crystal, space group, functional, result
Ta6Ru6AsTe23, Cm, r²SCAN, unit-cell volume 1960 Å³; number of formula units Z 2
Al2 As1 In3 Sb4, I-4m2, HSE, unit-cell volume 623.6 Å³; number of atoms in the cell 20; volume per atom 31.18 Å³
LaIr3Ge2, P6/mmm, r2SCAN+rVV10, unit-cell volume (Z = 1) 105.2 Å³
Br6 Cd1 In1 Np1, P-31c, r2SCAN+U, unit-cell volume 665.6 Å³; number of formula units Z 2
C5 Hf1 Nb2 Si2, P3m1, PET-OMat-S (machine-learned potential), unit-cell volume (Z = 1) 132.2 Å³
iron diantimonide (FeSb2), Pnnm, PET-OMat-S (machine-learned potential), unit-cell volume (Z = 2) 122.6 Å³
YIn5N6, P2/m, PET-OMAD-S (machine-learned potential), unit-cell volume (12 atoms) 154.4 Å³
C14 NbMn2, -, r2SCAN+D3, unit-cell volume 172.7 Å³; number of formula units Z 4
Ca1 S1 Sr1 Te1, R3m, optPBE-vdW, unit-cell volume (hexagonal axes) 362.5 Å³; number of formula units Z 3; volume per atom 30.20 Å³
Ge3 O8 Zr1, Cmmm, GGA-PBE, unit-cell volume 254.3 Å³; number of formula units Z 2
C3 Lu1 N6 Sc1, R3, GGA-PBEsol, unit-cell volume (hexagonal axes) 469.0 Å³; number of atoms in the cell 33
KNaF2, R-3m, GGA-PBEsol, unit-cell volume (hexagonal axes) 184.6 Å³; number of formula units Z 3; volume per atom 15.39 Å³
cubic titanium(IV) carbide, -, rev-vdW-DF2, unit-cell volume (Z = 4) 80.55 Å³
cubic perovskite silver tantalate, -, LDA, unit-cell volume 60.05 Å³; number of formula units Z 1
Mo2 N4 Na8 O3 S1, P1, PET-MAD-S 1.6 (machine-learned potential), unit-cell volume 290.8 Å³; number of formula units Z 1
ordered Mg0.2Zn0.8Se, I-4, r²SCAN, unit-cell volume (20 atoms) 467.8 Å³
Ba1 O6 Pb1 Zr2, P4/mmm, GGA-PBE, unit-cell volume 149.1 Å³; number of atoms in the cell 10
Ge1 Li2 Se3, Cmc2_1, r²SCAN, unit-cell volume (72 atoms) 1740 Å³
Mg1 S4 Ta2, Pnnm, r²SCAN, unit-cell volume (14 atoms) 250.6 Å³
Cu1 F6 K1, R-3, MS1, "unit-cell volume (hexagonal axes, Z = 3) 342.1 Å³"
As1 Hf1 Mg1 P1, P2/m, MS-B86bl, unit-cell volume (Z = 2) 157.6 Å³
Mn3 O6 Pa1, P1, HSE, unit-cell volume 123.6 Å³; number of formula units Z 1
Li2HgGeS2Se2, Fmm2, r²SCAN, unit-cell volume (32 atoms) 733.3 Å³
Cs2 Hg2 Pb5 Rh3, P-62m, r²SCAN, unit-cell volume 381.7 Å³; number of atoms in the cell 12